Simulation summary

At the r2SCAN level, orthorhombic Li2SiTe2Se [Cmc21] shows a unit cell volume of 663.1 Å³ and a number of atoms in the cell of 24.

According to HISS, delta′-NbN [P63/mmc] has a unit cell volume of 41.48 Å³ and a number of formula units Z of 2.

According to r2SCAN+rVV10, orthorhombic Os2SnGe2 [Pbcn] has a unit cell volume (Z = 8) of 658.8 Å³.

According to HSE06, tetragonal Sr8Al11SbO24Se2 [P-4] has a unit cell volume of 827.1 Å³ and a number of atoms in the cell of 46.

According to r2SCAN, tetragonal LaFeSi [P4/nmm] has a unit cell volume of 120.5 Å³ and a number of formula units Z of 2.

According to r2SCAN+D3(BJ), orthorhombic Te [Pnnm] has a unit cell volume (24 atoms) of 955.2 Å³ and a volume per atom of 39.80 Å³.

At the r2SCAN level, orthorhombic Bi2PdO4 [Pbca] shows a unit cell volume of 423.9 Å³ and a number of atoms in the cell of 28.

At the r2SCAN level, hexagonal Ta2V3Ge [P63/mmc] shows a unit cell volume of 179.0 Å³ and a number of atoms in the cell of 12.

According to OFR2, orthorhombic ZnV2O6 [Amm2] has a unit cell volume of 266.1 Å³ and a number of formula units Z of 2.

According to PBEsol, trigonal K3Ta2NbO9 [P-3m1] has a unit cell volume of 190.0 Å³, a number of formula units Z of 1 and a volume per atom of 12.66 Å³.

According to r2SCAN, ScPdSn [P63mc] has a unit cell volume of 119.9 Å³ and a number of formula units Z of 2.

According to PBE0, monoclinic In2GaAlP3Sb [Cm] has a unit cell volume of 398.1 Å³ and a number of formula units Z of 2.

At the PBEsol level, TiNbAlC [P63mc] shows a unit cell volume (8 atoms) of 111.3 Å³.

According to r2SCAN, pyrite-type OsTe2 has a unit cell volume of 267.2 Å³ and a number of atoms in the cell of 12.

At the r2SCAN level, Ta6Fe7 [R-3m] shows a unit cell volume (hexagonal axes, Z = 3) of 556.9 Å³.

At the r2SCAN+rVV10 level, hexagonal RbAuTe [P-6m2] shows a unit cell volume (Z = 1) of 98.70 Å³.

At the PBE level, orthorhombic Pb2GaNbO6 [Amm2] shows a unit cell volume of 268.8 Å³, a number of formula units Z of 2 and a volume per atom of 13.44 Å³.

At the mBEEF level, TiAl2 [Cmmm] shows a unit cell volume of 186.8 Å³ and a number of formula units Z of 4.

According to r2SCAN, monoclinic RbAu(IO3)4 [C2] has a unit cell volume of 601.9 Å³ and a number of formula units Z of 2.

According to PET-MAD-S 1.6 (machine-learned potential), maldonite (Au2Bi) has a unit cell volume (24 atoms) of 519.4 Å³.

According to r2SCAN, monoclinic Cd3SeTe2 [Cc] has a unit cell volume of 791.6 Å³ and a number of atoms in the cell of 24.

According to r2SCAN, tetragonal Gd2MgGa2 [P4/mbm] has a unit cell volume (10 atoms) of 239.4 Å³ and a volume per atom of 23.94 Å³.

According to HSE06, monoclinic Mg5CdHg2Se8 [Cm] has a unit cell volume of 878.4 Å³ and a number of formula units Z of 2.

At the r2SCAN level, orthorhombic Mn2FeRh4Sn [Pmmn] shows a unit cell volume of 232.3 Å³ and a number of formula units Z of 2.